DFT results

crystal & symmetry & functional & result \\
\hline
Hg5BeTe6 & Cm & SevenNet-l3i5+D3(BJ) (machine-learned potential) & volume of the conventional unit cell 781.9 Å³; number of atoms in the cell 24 \\
SnCSi10 & Cm & PET-MAD-S 1.6 (machine-learned potential) & volume of the conventional unit cell 462.3 Å³; number of formula units Z 2; volume per atom 19.26 Å³ \\
SnSi3C2Ge2 & Cmm2 & PBE & unit cell volume 267.3 Å³; number of atoms in the cell 16 \\
Heusler SnCuRh2 & Fm-3m & r2SCAN+rVV10 & unit-cell volume 230.4 Å³; number of formula units Z 4; volume per atom 14.40 Å³ \\
AgAuPt2 & P2/m & PBE & unit-cell volume (4 atoms) 66.14 Å³ \\
MoTiN2 & Cc & PBEsol & conventional cell volume (32 atoms) 308.3 Å³ \\
LaSc2Ni & P4/mmm & r²SCAN & cell volume 91.31 Å³; number of atoms in the cell 4 \\
Cu2Hf4LiSi4P2Se2Cl & I4/mmm & r2SCAN+rVV10 & unit-cell volume 537.6 Å³; number of atoms in the cell 32 \\
BaPd & Pnma & r²SCAN & unit-cell volume (8 atoms) 244.5 Å³; volume per atom 30.56 Å³ \\
Zn2Cd2SeTe3 & Pmm2 & PET-OMAD-S+D3(BJ) (machine-learned potential) & unit-cell volume (8 atoms) 227.2 Å³ \\
AlAuS2 & P63/mmc & B3LYP & cell volume V (Z = 2) 162.9 Å³; volume per atom 20.36 Å³ \\
InGa4SbP4 & Cm & HSE06 & unit cell volume 458.6 Å³; number of formula units Z 2 \\
Ba2InO3Cl & P4/nmm & r²SCAN & conventional cell volume (Z = 2) 270.6 Å³; volume per atom 19.33 Å³ \\
MgCd3Zn2Te2Se4 & Cm & PBEsol & volume of the conventional unit cell (24 atoms) 667.1 Å³; volume per atom 27.80 Å³ \\
Zn4Mg3S5Se2 & R3m & PBEsol & unit-cell volume (hexagonal axes) 902.8 Å³; number of atoms in the cell 42; volume per atom 21.49 Å³ \\
InAl3As2Sb2 & Fmm2 & PBEsol & unit cell volume 866.6 Å³; number of formula units Z 4; volume per atom 27.08 Å³ \\